CaTl2Bi2 (P63/mmc) was studied in r²SCAN, where its unit-cell volume equals 365.4 Å³ and its number of formula units Z equals 2.
Fe6Ga2N (Fm-3m) was studied in GGA-PBEsol, where its cell volume (36 atoms) equals 381.0 Å³.